crystal, space group, case, method, remark, result
Au₂K₂RbCsSb₂, "Pm, No. 6", -0.5% biaxial strain in the (001) plane, vdW-DF3-opt1, -, theoretical Eg (direct) 1.023 eV
(201̄) MoCrSr₂O₆ surface, "C2/m, No. 12", "terminated by a half-occupied layer of Cr, with 2 O beneath, from the bulk band edges", HSE06, -, surface electron affinity (EA) 1.98 eV
LaPdAu3, P21/m, -, r²SCAN, -, small-sphere absorption in water over the 400–700 nm range 18 μm²/μm³; small-sphere absorption in water over the 700–1350 nm range 6.5 μm²/μm³
Pm-3m LaAlO3(100) on C2/c BiVO4(010), -, -, r2SCAN+rVV10 with HSE06 band edges, -, ΔEv (LaAlO₃ relative to BiVO₄) 0.17 eV; ΔEc (LaAlO₃ relative to BiVO₄) 1.90 eV
Ga₃Nb₂, "Fdd2, No. 43", -, r²SCAN, -, minimum Ga–Ga interatomic distance 2.57 angstrom; shortest Nb–Ga bond length 2.69 angstrom
Fr₂Te₂Se₃, "C2/m, No. 12", -, HSE06, -, theoretical Eg (with SOC) 0.00 eV
VPbS₃, "Cmc2₁, No. 36", spins alternating (100) planes, LDA, -, maximum local spin moment 0.767 μB
AgGePS, "Pca2₁, No. 29", -, r²SCAN, -, shear modulus G 25 GPa; Young's modulus of elasticity 66 GPa
β-Ga2O3, C2/m, Cl on O's site next to S on O's site, HSE06, Cl_O–S_O(+5) may not be converged; S_O(+4) may not be converged; the host may rearrange around S_O(+4), binding energy for Fermi level at the host's own trapped hole's level (isolated defects minus complex) -0.84 eV
CrCoY₂O₆, "P2₁/c, No. 14", -, r2SCAN+U shifted to the HSE06 gap, -, n(589 nm) at 21° from c 2.26; n(589 nm) at 13° from the a axis 2.28; refractive index n along [010] at λ = 589 nm 2.30
CrMnTaS₆, "Cm, No. 8", -, r2SCAN+rVV10, -, mean atomic volume 19.1 Å3/atom
FeYbCaN₂, "C2/m, No. 12", -, r²SCAN, -, ΔEf -0.98 eV per atom
Rb₂CsBAs₂, "C2/c, No. 15", -, r2SCAN+rVV10, -, DOS effective mass md* of the conduction band 0.48 m₀; Nc at 300 K 8.3e+18 cm^-3; energy of the next conduction band above the lowest one 0.83 eV; effective mass (holes) 1.8 m₀; mh* (DOS) 2.6 m₀; valence band effective density of states Nv at 300 K 1.1e+20 cm^-3
Ga₃AcSr, "Cmcm, No. 63", -, r²SCAN, -, unscreened free-carrier plasma energy ħω_p 2.59 eV; unscreened plasma energy (minimum over polarisation directions) 1.01 eV; lowest volume plasmon energy Ep 11.59 eV; fraction of incident sunlight absorbed by an opaque specimen 52 %; luminous transmittance of a 10 nm thick film 28 %; width of the hyperbolic region 0.00 eV
Cs3CeHo2Te6, C2/m, "neutral Ho vacancy, Ho-rich", r2SCAN+rVV10, -, formation energy 6.25 eV
GaIn₂BP₃Sb, "Amm2, No. 38", -, HSE06, -, theoretical Eg 0.96 eV
PtPd₄CrP, "P4/mmm, No. 123", -, r²SCAN, -, product of resistivity and electron mean free path along the least favourable axis 18.9 ×10⁻¹⁶ Ω m²; degree of transport spin polarisation 18 %
Zn₄Pd₅Sr₂, "Fmmm, No. 69", -, r²SCAN, -, unscreened free-carrier plasma energy ħω_p 4.39 eV; unscreened plasma energy (minimum over polarisation directions) 3.34 eV; lowest volume plasmon energy Ep 7.36 eV; −ε′/ε″ (633 nm) 0.41; fraction of incident sunlight absorbed by an opaque specimen 39 %; luminous transmittance of a 10 nm thick film 33 %
Ga₈As₇P, "F4̄3m, No. 216", "P-on-Ga antisite defect (PGa), site 16e at 0.13 0.13 0.13", r2SCAN with HSE06 band edges, further charges may be stable, emission bandwidth at 300 K for hole capture by a center of charge 0 0.22 eV
ZnRhNb₂, "Pmmm, No. 47", -, r²SCAN, "metallic, and in good metals electrons carry most of the heat", "ratio of bulk modulus to shear modulus 2.72; speed of longitudinal sound waves 5.52 km s⁻¹; vt 2.74 km s⁻¹; average sound speed v_avg 3.08 km s⁻¹; θD 366 K; κph,min 0.98 W m-1 K-1"
NaMgSbS3, P21/m, -, r2SCAN+rVV10, -, DOS effective mass md* of the conduction band 0.60 m₀; Nc at 300 K 1.2e+19 cm^-3; energy of the next conduction band above the lowest one 0.08 eV; effective mass (holes) 0.74 m₀; mh* (DOS) 1.3 m₀; valence band effective density of states Nv at 300 K 3.8e+19 cm^-3
InAgGeSe₄, "I4̄, No. 82", -, r2SCAN+rVV10, -, number of 4d electrons per silver atom in filled states 9.8; occupied Ag 4d band center relative to the valence band maximum -2.89 eV; number of 5s electrons per indium atom in filled states 1.0; occupied In 5s band center relative to the valence band maximum -5.95 eV; number of 5p electrons per indium atom in filled states 1.6; number of 4s electrons per germanium atom in filled states 1.3
Al₄Ag, "R3̄m, No. 166", -, HISS, -, mean atomic volume 16.4 Å3/atom
Tl3TbEr2Te6, C2/m, -, r2SCAN+rVV10, -, DOS effective mass md* of the conduction band 3.0 m₀; Nc at 300 K 1.3e+20 cm^-3; energy of the next conduction band above the lowest one 0.08 eV; effective mass (holes) 0.22 m₀; mh* (DOS) 0.22 m₀; valence band effective density of states Nv at 300 K 2.5e+18 cm^-3
C₁₄H₁₀CuI₂O₅, "P1̄, No. 2", -, r2SCAN+rVV10, -, average Bader charge of Cu 1.22 e; average Bader charge of H 0.18 e; average Bader charge of C 0.19 e; average Bader charge of O -1.21 e; average Bader charge of I 0.16 e
SnIn₄Se₈, "R3m, No. 160", at 300 K, r2SCAN+rVV10, -, cubic force at classical thermal amplitudes (% of harmonic) 20; Γ_4ph as a percentage of Γ_total for heat-carrying phonons 9; percent of lattice heat conduction due to interband phonon tunneling 10
AlNi₅Sc₂B₂, "P4/mbm, No. 127", -, r²SCAN, -, product of resistivity and electron mean free path along the least favourable axis 14.0 ×10⁻¹⁶ Ω m²
MgGa(CN₂)₂(OH), "Cc, No. 9", -, r2SCANh, -, high-frequency dielectric constant 3.42; lowest zone-center optical phonon frequency 51 cm⁻¹; wavenumber of the highest vibrational mode at the Brillouin zone center with TO–LO splitting 3772 cm⁻¹
Th2N2Te, I4/mmm, -, r2SCANh, -, theoretical Eg 2.56 eV
substitutional Se on the Ge site at the PdGe(001)/Ge(111) interface, -, 1.2×10¹⁴ per cm², HSE06, an idealized interface; the same calculation in r2SCAN failed its lab check, n-type Schottky barrier ΦBn 0.52 eV; barrier height for hole injection from the contact 0.23 eV
Cu₂Ba, "I4₁/amd, No. 141", -, r²SCAN, -, number of 5p electrons per barium atom in filled states 6.0; band center ε_5p − EF of occupied Ba states -13.89 eV; number of 3d electrons per copper atom in filled states 9.9; band center ε_3d − EF of occupied Cu states -2.93 eV
Al₂InScN₄, "R3̄m, No. 166", -3.6% biaxial strain in the (0001) plane, B3LYP, -, theoretical Eg 2.79 eV